DFT results

glassy Zn<sub>0.42</sub>Ge<sub>0.25</sub>In<sub>0.17</sub>Al<sub>0.16</sub>O<sub>1.42</sub> by r²SCAN with HSE06's shift (remark: a learned potential made the glass) → n (λ = 633 nm) 1.907
glassy Zn<sub>0.72</sub>Al<sub>0.28</sub>O<sub>1.14</sub> by r²SCAN with HSE06's shift (remark: a learned potential made the glass) → n (λ = 633 nm) 1.871
glassy In<sub>0.59</sub>Ge<sub>0.21</sub>Hf<sub>0.14</sub>Sn<sub>0.06</sub>O<sub>1.71</sub> by r²SCAN with HSE06's shift (remark: a learned potential made the glass) → n (λ = 633 nm) 2.031
glassy In<sub>0.54</sub>Zn<sub>0.33</sub>Ga<sub>0.13</sub>O<sub>x</sub> by r²SCAN with HSE06's shift (remark: a learned potential made the glass) → n (λ = 633 nm) 2.115
amorphous Si69H31 at 1.891 g/cm³ by r²SCAN with HSE06's shift (remark: a learned potential made the glass; this method failed a lab check: refractive index) → n (λ = 633 nm) 3.466
amorphous In54Zn39Ga7 oxide by r²SCAN with HSE06's shift (remark: a learned potential made the glass) → n (λ = 633 nm) 2.132
glassy Si–C (45 at.% Si and 55 at.% C, ρ = 2.660 g/cm³) by r²SCAN with HSE06's shift (remark: a learned potential made the glass; this method failed a lab check: refractive index) → n (λ = 633 nm) 2.916
amorphous Ga52In39Zn9 oxide by r²SCAN with HSE06's shift (remark: a learned potential made the glass) → n (λ = 633 nm) 2.014
glassy Zn<sub>0.38</sub>Ga<sub>0.37</sub>In<sub>0.25</sub>O<sub>x</sub> by r²SCAN with HSE06's shift (remark: a learned potential made the glass) → n (λ = 633 nm) 2.007
glassy Zn<sub>0.77</sub>In<sub>0.13</sub>W<sub>0.1</sub>O<sub>1.27</sub> by r²SCAN with HSE06's shift (remark: a learned potential made the glass) → n (λ = 633 nm) 2.092
glassy B<sub>0.26</sub>C<sub>0.48</sub>N<sub>0.26</sub> (ρ = 3.254 g/cm³) by r²SCAN with HSE06's shift (remark: a learned potential made the glass; this method failed a lab check: refractive index) → n (λ = 633 nm) 2.616
glassy silicon-hydrogen (51 at.% Si and 49 at.% H, ρ = 1.882 g/cm³) by r²SCAN with HSE06's shift (remark: a learned potential made the glass; this method failed a lab check: refractive index) → n (λ = 633 nm) 2.979
amorphous Si57C31N12 at 2.736 g/cm³ by r²SCAN with HSE06's shift (remark: a learned potential made the glass; this method failed a lab check: refractive index) → n (λ = 633 nm) 3.201
amorphous Zn51In34Si15 oxide by r²SCAN with HSE06's shift (remark: a learned potential made the glass) → n (λ = 633 nm) 1.967
glassy Sn<sub>0.41</sub>Zn<sub>0.39</sub>Ga<sub>0.2</sub>O<sub>1.51</sub> by r²SCAN with HSE06's shift (remark: a learned potential made the glass) → n (λ = 633 nm) 2.032
glassy Zn<sub>0.66</sub>In<sub>0.24</sub>Al<sub>0.1</sub>O<sub>1.17</sub> by r²SCAN with HSE06's shift (remark: a learned potential made the glass) → n (λ = 633 nm) 2.053
glassy Zn<sub>0.71</sub>Si<sub>0.29</sub>O<sub>1.29</sub> by r²SCAN with HSE06's shift (remark: a learned potential made the glass) → n (λ = 633 nm) 1.791
glassy Sn<sub>0.69</sub>In<sub>0.23</sub>Al<sub>0.08</sub>O<sub>1.85</sub> by r²SCAN with HSE06's shift (remark: a learned potential made the glass) → n (λ = 633 nm) 2.068
glassy In<sub>0.61</sub>Ga<sub>0.24</sub>Sn<sub>0.15</sub>O<sub>x</sub> by r²SCAN with HSE06's shift (remark: a learned potential made the glass) → n (λ = 633 nm) 2.058